At the r2SCAN level, La3Ni4As4 (Immm) shows a La 5d projected DOS at the Fermi level (states/eV per La atom) of 0.51, a La 4f projected DOS at the Fermi level (states/eV per La atom) of 0.054, a Ni 3d projected DOS at the Fermi level (states/eV per Ni atom) of 0.51, an As 4s projected DOS at the Fermi level (states/eV per As atom) of 0.011 and an As 4p projected DOS at the Fermi level (states/eV per As atom) of 0.19.
At the r2SCAN level, La$_{2}$CoNi (Amm2) shows a La 5d projected DOS at the Fermi level (states/eV per La atom) of 0.67, a La 4f projected DOS at the Fermi level (states/eV per La atom) of 0.066, a Co 3d projected DOS at the Fermi level (states/eV per Co atom) of 0.44 and a Ni 3d projected DOS at the Fermi level (states/eV per Ni atom) of 0.27.
According to r2SCAN, Pd$_{2}$Pt$_{3}$Ge$_{2}$ (C2/m) has a Pd 4d projected DOS at the Fermi level (states/eV per Pd atom) of 0.25, a Pt 5d projected DOS at the Fermi level (states/eV per Pt atom) of 0.32, a Ge 4s projected DOS at the Fermi level (states/eV per Ge atom) of 0.084 and a Ge 4p projected DOS at the Fermi level (states/eV per Ge atom) of 0.27.
According to r2SCAN, HfTiNb2C4 (P2/m) has a Hf 5d projected DOS at the Fermi level (states/eV per Hf atom) of 0.21, a Ti 3d projected DOS at the Fermi level (states/eV per Ti atom) of 0.44, a Nb 4d projected DOS at the Fermi level (states/eV per Nb atom) of 0.53 and a C 2p projected DOS at the Fermi level (states/eV per C atom) of 0.16.
At the r2SCAN level, PrMg$_{2}$ (Fd$\bar{3}$m) shows a Pr 5d projected DOS at the Fermi level (states/eV per Pr atom) of 1.88.
According to r2SCAN, CaZn$_{2}$GaSi (I$\bar{4}$m2) has a Ca 3d projected DOS at the Fermi level (states/eV per Ca atom) of 0.20, a Zn 3d projected DOS at the Fermi level (states/eV per Zn atom) of 0.009, a Ga 4s projected DOS at the Fermi level (states/eV per Ga atom) of 0.076, a Ga 4p projected DOS at the Fermi level (states/eV per Ga atom) of 0.28 and a Si 3p projected DOS at the Fermi level (states/eV per Si atom) of 0.20.
According to r2SCAN, Ca2AgZn7 (P-4m2) has a Ca 3d projected DOS at the Fermi level (states/eV per Ca atom) of 0.70, an Ag 4d projected DOS at the Fermi level (states/eV per Ag atom) of 0.042 and a Zn 3d projected DOS at the Fermi level (states/eV per Zn atom) of 0.007.
According to r2SCAN, La3RhZn (C2/m) has a La 5d projected DOS at the Fermi level (states/eV per La atom) of 0.80, a La 4f projected DOS at the Fermi level (states/eV per La atom) of 0.097, a Rh 4d projected DOS at the Fermi level (states/eV per Rh atom) of 0.20 and a Zn 3d projected DOS at the Fermi level (states/eV per Zn atom) of 0.012.
According to r2SCAN, MgHfZrIn (P4/nmm) has a Hf 5d projected DOS at the Fermi level (states/eV per Hf atom) of 0.54, a Zr 4d projected DOS at the Fermi level (states/eV per Zr atom) of 1.36, an In 5s projected DOS at the Fermi level (states/eV per In atom) of 0.034 and an In 5p projected DOS at the Fermi level (states/eV per In atom) of 0.24.
At the r2SCAN level, Sr$_{2}$PtAg$_{2}$ (Cmcm) shows a Sr 4d projected DOS at the Fermi level (states/eV per Sr atom) of 0.39, a Pt 5d projected DOS at the Fermi level (states/eV per Pt atom) of 0.17 and an Ag 4d projected DOS at the Fermi level (states/eV per Ag atom) of 0.033.
According to r2SCAN, ZrFe$_{4}$Ni (F$\bar{4}$3m) has a Zr 4d projected DOS at the Fermi level (states/eV per Zr atom) of 0.78, a Fe 3d projected DOS at the Fermi level (states/eV per Fe atom) of 0.82 and a Ni 3d projected DOS at the Fermi level (states/eV per Ni atom) of 1.39.
At the r2SCAN level, LaIr2GaP (P4/nmm) shows a La 5d projected DOS at the Fermi level (states/eV per La atom) of 0.64, a La 4f projected DOS at the Fermi level (states/eV per La atom) of 0.095, an Ir 5d projected DOS at the Fermi level (states/eV per Ir atom) of 0.48, a Ga 4s projected DOS at the Fermi level (states/eV per Ga atom) of 0.045, a Ga 4p projected DOS at the Fermi level (states/eV per Ga atom) of 0.59 and a P 3p projected DOS at the Fermi level (states/eV per P atom) of 0.29.
At the r2SCAN level, Sr$_{2}$Ag$_{3}$ (Cmcm) shows a Sr 4d projected DOS at the Fermi level (states/eV per Sr atom) of 0.57 and an Ag 4d projected DOS at the Fermi level (states/eV per Ag atom) of 0.027.
According to r2SCAN, ScPd2ZnAl2 (P-3m1) has a Sc 3d projected DOS at the Fermi level (states/eV per Sc atom) of 1.01, a Pd 4d projected DOS at the Fermi level (states/eV per Pd atom) of 0.16, a Zn 3d projected DOS at the Fermi level (states/eV per Zn atom) of 0.014 and an Al 3p projected DOS at the Fermi level (states/eV per Al atom) of 0.36.
According to r2SCAN, La$_{2}$Rh$_{3}$IrSb$_{4}$ (P$\bar{4}$m2) has a La 5d projected DOS at the Fermi level (states/eV per La atom) of 0.72, a La 4f projected DOS at the Fermi level (states/eV per La atom) of 0.11, a Rh 4d projected DOS at the Fermi level (states/eV per Rh atom) of 0.49, an Ir 5d projected DOS at the Fermi level (states/eV per Ir atom) of 0.69, a Sb 5s projected DOS at the Fermi level (states/eV per Sb atom) of 0.063 and a Sb 5p projected DOS at the Fermi level (states/eV per Sb atom) of 0.31.
At the r2SCAN level, Ag5Au4Ga (P-1) shows an Ag 4d projected DOS at the Fermi level (states/eV per Ag atom) of 0.046, an Au 5d projected DOS at the Fermi level (states/eV per Au atom) of 0.081, a Ga 4s projected DOS at the Fermi level (states/eV per Ga atom) of 0.12 and a Ga 4p projected DOS at the Fermi level (states/eV per Ga atom) of 0.49.
According to r2SCAN, La$_{5}$RhAg$_{4}$ (P4/mmm) has a La 5d projected DOS at the Fermi level (states/eV per La atom) of 1.15, a La 4f projected DOS at the Fermi level (states/eV per La atom) of 0.12, a Rh 4d projected DOS at the Fermi level (states/eV per Rh atom) of 0.36 and an Ag 4d projected DOS at the Fermi level (states/eV per Ag atom) of 0.074.
According to r2SCAN, Y$_{3}$MgAl$_{8}$ (R3m) has an Y 4d projected DOS at the Fermi level (states/eV per Y atom) of 1.11 and an Al 3p projected DOS at the Fermi level (states/eV per Al atom) of 0.35.
At the r2SCAN level, Zr2Cu2In (P4/mbm) shows a Zr 4d projected DOS at the Fermi level (states/eV per Zr atom) of 1.16, a Cu 3d projected DOS at the Fermi level (states/eV per Cu atom) of 0.18, an In 5s projected DOS at the Fermi level (states/eV per In atom) of 0.019 and an In 5p projected DOS at the Fermi level (states/eV per In atom) of 0.11.
At the r2SCAN level, Zn2GaAl9 (P4/mmm) shows a Zn 3d projected DOS at the Fermi level (states/eV per Zn atom) of 0.018, a Ga 4s projected DOS at the Fermi level (states/eV per Ga atom) of 0.087, a Ga 4p projected DOS at the Fermi level (states/eV per Ga atom) of 0.25 and an Al 3p projected DOS at the Fermi level (states/eV per Al atom) of 0.23.
According to r2SCAN, Ni3In2Te2 (R-3m) has a Ni 3d projected DOS at the Fermi level (states/eV per Ni atom) of 0.68, an In 5s projected DOS at the Fermi level (states/eV per In atom) of 0.13, an In 5p projected DOS at the Fermi level (states/eV per In atom) of 0.19, a Te 5s projected DOS at the Fermi level (states/eV per Te atom) of 0.008 and a Te 5p projected DOS at the Fermi level (states/eV per Te atom) of 0.31.
According to r²SCAN+U+rVV10, FeCl3F4 (P-1) has a Fe 3d projected DOS at the Fermi level (states/eV per Fe atom) of 0.070, a Cl 3p projected DOS at the Fermi level (states/eV per Cl atom) of 0.55 and a F 2p projected DOS at the Fermi level (states/eV per F atom) of 0.096.
According to r²SCAN+rVV10, Ca$_{2}$InBi$_{2}$ (P6$_{3}$/mmc) has a Ca 3d projected DOS at the Fermi level (states/eV per Ca atom) of 0.22, an In 5s projected DOS at the Fermi level (states/eV per In atom) of 0.26, an In 5p projected DOS at the Fermi level (states/eV per In atom) of 0.26, a Bi 6s projected DOS at the Fermi level (states/eV per Bi atom) of 0.043 and a Bi 6p projected DOS at the Fermi level (states/eV per Bi atom) of 0.51.
At the r2SCAN level, YAg (Pnma) shows an Y 4d projected DOS at the Fermi level (states/eV per Y atom) of 1.01 and an Ag 4d projected DOS at the Fermi level (states/eV per Ag atom) of 0.045.
At the r2SCAN level, La$_{3}$Mg$_{4}$Cu$_{4}$ (Immm) shows a La 5d projected DOS at the Fermi level (states/eV per La atom) of 1.36, a La 4f projected DOS at the Fermi level (states/eV per La atom) of 0.14 and a Cu 3d projected DOS at the Fermi level (states/eV per Cu atom) of 0.076.
According to r2SCAN, Hf$_{4}$AuAlN$_{2}$ (P$\bar{6}$m2) has a Hf 5d projected DOS at the Fermi level (states/eV per Hf atom) of 0.46, an Au 5d projected DOS at the Fermi level (states/eV per Au atom) of 0.11, an Al 3p projected DOS at the Fermi level (states/eV per Al atom) of 0.12 and a N 2p projected DOS at the Fermi level (states/eV per N atom) of 0.057.
According to r2SCAN, Rh$_{2}$CrGa (P4/mmm) has a Rh 4d projected DOS at the Fermi level (states/eV per Rh atom) of 0.65, a Cr 3d projected DOS at the Fermi level (states/eV per Cr atom) of 0.73, a Ga 4s projected DOS at the Fermi level (states/eV per Ga atom) of 0.016 and a Ga 4p projected DOS at the Fermi level (states/eV per Ga atom) of 0.059.
According to r²SCAN+rVV10, Pt$_{2}$Bi$_{5}$ (C2/c) has a Pt 5d projected DOS at the Fermi level (states/eV per Pt atom) of 0.17, a Bi 6s projected DOS at the Fermi level (states/eV per Bi atom) of 0.036 and a Bi 6p projected DOS at the Fermi level (states/eV per Bi atom) of 0.48.
According to r2SCAN, Pd$_{2}$ZrAl (R$\bar{3}$m) has a Pd 4d projected DOS at the Fermi level (states/eV per Pd atom) of 0.28, a Zr 4d projected DOS at the Fermi level (states/eV per Zr atom) of 0.88 and an Al 3p projected DOS at the Fermi level (states/eV per Al atom) of 0.41.
At the r2SCAN level, Sr2Cu2Ga (Immm) shows a Sr 4d projected DOS at the Fermi level (states/eV per Sr atom) of 0.54, a Cu 3d projected DOS at the Fermi level (states/eV per Cu atom) of 0.12, a Ga 4s projected DOS at the Fermi level (states/eV per Ga atom) of 0.028 and a Ga 4p projected DOS at the Fermi level (states/eV per Ga atom) of 1.06.
According to r2SCAN, Ba$_{3}$Au$_{4}$In$_{4}$ (I$\bar{4}$3m) has a Ba 5d projected DOS at the Fermi level (states/eV per Ba atom) of 1.37, an Au 5d projected DOS at the Fermi level (states/eV per Au atom) of 0.11, an In 5s projected DOS at the Fermi level (states/eV per In atom) of 0.068 and an In 5p projected DOS at the Fermi level (states/eV per In atom) of 1.12.
At the r2SCAN level, CaYAg$_{2}$Ga$_{4}$ (Amm2) shows a Ca 3d projected DOS at the Fermi level (states/eV per Ca atom) of 0.26, an Y 4d projected DOS at the Fermi level (states/eV per Y atom) of 0.60, an Ag 4d projected DOS at the Fermi level (states/eV per Ag atom) of 0.053, a Ga 4s projected DOS at the Fermi level (states/eV per Ga atom) of 0.039 and a Ga 4p projected DOS at the Fermi level (states/eV per Ga atom) of 0.23.